Task: estimate the HSE06 + spin-orbit coupling result for holes in ilmenite-type LiAsO3 (R-3).
Answer: largest ratio of power factor to scattering time at 300 K 26 ×10¹⁰ W/(m K² s), largest ratio of power factor to scattering time at 600 K 34 ×10¹⁰ W/(m K² s) and largest ratio of power factor to scattering time at 900 K 32 ×10¹⁰ W/(m K² s)

Q: What does r²SCAN+rVV10 give for Bi2In6Ir (Amm2) (remark: metallic, and in good metals electrons carry most of the heat)?
A: The bulk modulus divided by modulus of rigidity is 3.45, the longitudinal elastic wave velocity (vl) is 3.06 km/s, the sound velocity vT (shear mode) is 1.40 km/s, the average sound velocity is 1.58 km/s, the ΘD is 160 K and the theoretical minimum κL is 0.38 W m⁻¹ K⁻¹.

Q: What does r2SCAN meta-GGA give for YScZnIn (P42/mmc)?
A: The average DOS within approximately ±0.4 eV of the Fermi level is 0.628 states/eV per atom and the relative energy vs. F-43m ordering is 18.57 meV atom⁻¹.

Task: estimate the HSE06 hybrid DFT result for BaCa(HPO4)2 (P21/c).
Answer: calculated direct band gap 7.32 eV and calculated band gap in the presence of spin-orbit coupling 7.32 eV

Task: estimate the r2SCAN meta-GGA result for In2Y5Si (Pbam).
Answer: width of the energy range where the principal components of Re ε differ in sign 0.00 eV and mean interband ε″ (800–2500 nm) 35

Q: What does r²SCAN+rVV10 give for CdInI3 (C2/m)?
A: The average Bader charge of Cd is 0.82 e, the average Bader charge of In is 0.66 e and the average Bader charge of I is -0.49 e.

Q: What does B3LYP give for InSmBa2Se5 (Cmc2_1)?
A: The formation energy is -1.90 eV/atom.

Task: estimate the r²SCAN + spin-orbit coupling result for n-type carriers in Ba2OSe (P4/nmm).
Answer: Seebeck coefficient at 600 K and a carrier concentration of 1e+18 cm⁻³ -500 μV K⁻¹, Seebeck coefficient at 600 K and a carrier concentration of 1e+19 cm⁻³ -305 μV K⁻¹ and Seebeck coefficient at 600 K and a carrier concentration of 1e+20 cm⁻³ -130 μV K⁻¹

Task: estimate the r²SCAN+U result for Tutton's salt Rb2Ni(SO4)2·6H2O.
Answer: site-resolved magnetic moment (Ni) 1.73 μB

Task: estimate the r2SCAN meta-GGA result for TiPd9Cu2 (P4/mmm).
Answer: formation energy -0.27 eV/atom

Task: estimate the r²SCAN+U result for UNaCs2Cl6 (Fm-3m).
Answer: opposite-spin valence band edge below the VBM 3.36 eV and E_CBM(opposite spin) − E_CBM 0.18 eV

Q: What does r²SCAN+U give for BaFe2P2O7F2 (Pmmn) (T/K = 300)?
A: The third- to second-order force ratio F3/F2 in percent at classical thermal displacements is 14, the four-phonon share of heat-carrying phonon scattering in per cent is 14 and the coherences' conductivity κC as a percentage of total lattice thermal conductivity is 23.

Q: What does r2SCAN meta-GGA give for Mg4NiGa (C2/c)?
A: The spectral reflectance R(λ) at 450 nm is 70 %, the spectral reflectance R(λ) at 550 nm is 69 %, the spectral reflectance R(λ) at 633 nm is 70 % and the spectral reflectance R(λ) at 650 nm is 70 %.

Task: estimate the r2SCAN meta-GGA result for Y2Pd5Au5 (C2/m).
Answer: elastic constant C46 -3.3 GPa

Task: estimate the r2SCAN meta-GGA result for Pt8Co2V (C2/m).
Answer: plasma energy 3.50 eV, rms band velocity at the Fermi level 2.75 ×10⁵ m/s, product of electrical resistivity ρ and carrier mean free path λ 12.4 ×10⁻¹⁶ Ω m², ħω_p,min 3.18 eV, maximum plasma frequency 3.76 eV and resistivity × MFP along the best axis 10.4 ×10⁻¹⁶ Ω m²

Task: estimate the r²SCAN + spin-orbit coupling result for mobile holes (h⁺) in rutile-type zinc(II) fluoride.
Answer: Seebeck coefficient at 600 K and a carrier concentration of 1e+18 cm⁻³ 890 μV K⁻¹, Seebeck coefficient at 600 K and a carrier concentration of 1e+19 cm⁻³ 692 μV K⁻¹, Seebeck coefficient at 600 K and a carrier concentration of 1e+20 cm⁻³ 494 μV K⁻¹ and Seebeck coefficient at 600 K and a carrier concentration of 1e+21 cm⁻³ 297 μV K⁻¹

Task: estimate the r2SCAN meta-GGA result for HfZrON2 (I4mm).
Answer: density of states effective mass for electrons 1.1 m_0, electron effective density of states (Nc) at 300 K 3e+19 cm⁻³, energy separation between the two lowest conduction bands 0.96 eV, effective hole mass 0.68 m_0, hole DOS effective mass 5.4 m_0 and 300 K effective density of valence-band states NV 3.2e+20 cm⁻³

Task: estimate the r2SCAN meta-GGA result for dipotassium hexafluorotitanate (P6_3mc).
Answer: highest polar longitudinal optical phonon frequency 671 cm⁻¹

Q: What does r²SCAN+rVV10 and r²SCAN give for Mg2Sn2AsP3 (C2) (remark: signs depend on the cell's orientation)?
A: The d34 is 2.3 pC/N and the d36 is 1.8 pC/N.

Task: estimate the r²SCAN+U result for NpNaCsCl6 (P-31c).
Answer: unsigned on-site spin magnetic moment (Np, w/ SOC) 2.73 μB and total spin moment (SOC included) 2.87 μB per formula unit

Task: estimate the r2SCAN meta-GGA result for PdIrCa (Imma).
Answer: ρ × λ (worst axis) 23.8 ×10⁻¹⁶ Ω m²

Task: estimate the AM05 result for Al2PN (P4/mmm).
Answer: average DOS within approximately ±0.4 eV of the Fermi level 0.176 states/eV per atom and max. Γ phonon freq. (computed cell) 549.6 cm⁻¹

Task: estimate the r2SCAN meta-GGA result for Ni2Mo (Cmcm).
Answer: nearest-neighbour Mo–Ni distance 2.52 angstrom and nearest-neighbour Ni–Ni distance 2.52 angstrom

Q: What does HSE06 + spin-orbit coupling give for Ag3K3As2 (R-3m)?
A: The ratio of a-axis electrical conductivity to relaxation time at 900 K without doping is 0.00056 ×10¹⁸ per Ω m s and the relaxation-time-normalized electrical conductivity of the undoped crystal parallel to the c axis at 900 K is 0.00014 ×10¹⁸ per Ω m s.